Simulation summary

ZnPtTeO6 in P42nm | r²SCAN | r.m.s. amplitude of thermal vibration of Zn along the c-axis at T = 298 K 0.058 Å | u_rms of Zn perpendicular to c at 298 K 0.075 Å | r.m.s. amplitude of thermal vibration of Pt along the c-axis at T = 298 K 0.044 Å | u_rms of Pt perpendicular to c at 298 K 0.048 Å | r.m.s. amplitude of thermal vibration of Te along the c-axis at T = 298 K 0.045 Å | u_rms of Te perpendicular to c at 298 K 0.051 Å
Zn0.629Sn0.371Se in F-43m, random alloy | r²SCAN (remark: The cell didn't keep the structure that is given, since its atoms moved up to 2.2 Å from their sites, so its values are those of a distorted form) | V/N 25.8 Å^3/atom
rhombohedral Sb (0001) on a trigonal MgI2 (0001) substrate | r²SCAN+rVV10 | shortest distance across the interface 4.17 Å | dipole-induced potential shift at the interface 0.292 eV
triclinic CoV2O6 | r²SCAN+U | mean Bader atomic volume of cobalt 8.6 Å³ | mean Bader atomic volume of vanadium 6.9 Å³ | mean Bader atomic volume of oxygen 12.9 Å³
Y3Pd2Zn in P4/mmm | r²SCAN | ρ × λ (worst axis) 24.2 ×10⁻¹⁶ Ω m²
La3PdZn in C2/m | r²SCAN | spectral width of the indefinite-permittivity range 0.00 eV | average interband contribution to Im(ε) in the 800–2500 nm range 46
ScZrTi2N4 in R-3m | r²SCAN | bulk modulus 262 GPa
Ba2Mg2P3 in C2/m, holes | HSE06 + spin-orbit coupling | thermopower at 300 K for a doping level of 1e+18 cm⁻³ 523 μV/K | thermopower at 300 K for a doping level of 1e+19 cm⁻³ 327 μV/K | thermopower at 300 K for a doping level of 1e+20 cm⁻³ 143 μV/K | thermopower at 300 K for a doping level of 1e+21 cm⁻³ 8 μV/K
SrNiSn2 in Pnma | r²SCAN | optical absorption per unit volume of a small spherical particle in water between 400 and 700 nm 21 μm²/μm³ | optical absorption per unit volume of a small spherical particle in water between 700 and 1350 nm 8.1 μm²/μm³
Ca2Pd3Sn2 in R3m | r²SCAN | color coordinate L* 73 | colour parameter a* -8 | colour coordinate b* 2 | C* value in CIELAB color space 8
Ca2IrCuGa in Imm2 | r²SCAN | DOS at the Fermi level (SOC included) 0.42 per eV per atom
SnON in C2/m | r²SCAN+rVV10 | per-atom electron population of the occupied Sn(5s) states 1.6 | occupied Sn 5s band center relative to the valence band maximum -4.22 eV | per-atom electron population of the occupied Sn(5p) states 1.3 | occupied Sn 5p band center relative to the valence band maximum -2.79 eV | per-atom electron population of the occupied O(2p) states 5.0 | occupied O 2p band center relative to the valence band maximum -3.47 eV